{"formula": "SrCu3O4", "sg": "Pm-3n", "xc": "r2SCAN", "magnetic moment [μ_B/atom]": 0.00}
{"formula": "U3LaCs2O12", "sg": "R-3m, rhombohedral", "xc": "r2SCAN", "magnetic moment [μ_B/atom]": 0.05}
{"formula": "Ti3S", "sg": "Cmcm, orthorhombic", "xc": "r2SCAN", "magnetic moment [μ_B/atom]": 0.00}
{"formula": "MnBi2Na3S6", "sg": "C2/m, monoclinic", "xc": "r2SCAN", "magnetic moment [μ_B/atom]": 0.33}
{"formula": "Tb2Pt3Ge5", "sg": "Cmc21", "xc": "r2SCAN+rVV10", "remark": "4f moments left out", "magnetic moment [μ_B/atom]": 0.00}
{"formula": "ZrNb2N", "sg": "P4/nmm", "xc": "r2SCAN", "magnetic moment [μ_B/atom]": 0.00}
{"formula": "CrV2S6", "sg": "C2/m, monoclinic", "case": "two-dimensional crystal, 2L", "xc": "rVV10", "magnetic moment [μ_B/atom]": 0.22}
{"formula": "Fe2La3Si4", "sg": "C2/m, monoclinic", "xc": "r2SCAN", "magnetic moment [μ_B/atom]": 0.00}
{"formula": "Ga2SiO3", "sg": "P2_1, monoclinic", "xc": "r2SCAN", "magnetic moment [μ_B/atom]": 0.00}
{"formula": "Li2Hf3Te7", "sg": "R3", "xc": "r2SCAN", "magnetic moment [μ_B/atom]": 0.00}
{"formula": "AgCo4W3", "sg": "P3m1, trigonal", "case": "keeping the Ti3Co4Ag lattice", "xc": "PBEsol", "magnetic moment [μ_B/atom]": 0.49}
{"formula": "Zn3MnLa2Ge4", "sg": "P-4m2, tetragonal", "xc": "r2SCAN", "magnetic moment [μ_B/atom]": 0.00}
{"formula": "Al2Rh3Fe", "sg": "P4/mmm, tetragonal", "case": "-2.4% (001) biaxial strain, out-of-plane dimension fixed", "xc": "LDA", "magnetic moment [μ_B/atom]": 0.64}
{"formula": "GdCeS2", "sg": "R-3m, rhombohedral", "xc": "r2SCAN", "magnetic moment [μ_B/atom]": 0.00}
{"formula": "VCl3", "sg": "R-3, rhombohedral", "xc": "BLYP", "remark": "it relaxed far from the starting structure", "magnetic moment [μ_B/atom]": 0.50}
{"formula": "VS2F5", "sg": "P1, triclinic", "xc": "r2SCAN+U+rVV10", "magnetic moment [μ_B/atom]": 0.00}
{"formula": "Co5PdNi6", "sg": "Cmmm", "case": "(010) surface, 15.7 Å film", "xc": "PBEsol", "magnetic moment [μ_B/atom]": 1.11}
{"formula": "Ba4CoCuO6", "sg": "C2/m", "xc": "PBEsol", "magnetic moment [μ_B/atom]": 0.17}
{"formula": "PaBC", "sg": "Cmcm, orthorhombic", "xc": "r2SCAN", "magnetic moment [μ_B/atom]": 0.00}
{"formula": "NiMgI4", "sg": "P2/m, monoclinic", "xc": "r2SCAN+U+rVV10", "magnetic moment [μ_B/atom]": 0.00}
{"formula": "Ba3Fe2PtO9", "sg": "P63mc", "xc": "r2SCAN+U", "magnetic moment [μ_B/atom]": 0.00}
{"formula": "Co12Mg2P7", "sg": "P-6, hexagonal", "xc": "r2SCAN", "magnetic moment [μ_B/atom]": 0.19}
{"formula": "TiCl2F", "sg": "Immm, orthorhombic", "xc": "r2SCAN+U+rVV10", "magnetic moment [μ_B/atom]": 0.00}
{"formula": "ErZnSn", "sg": "P63/mmc", "xc": "HSE06", "magnetic moment [μ_B/atom]": 1.01}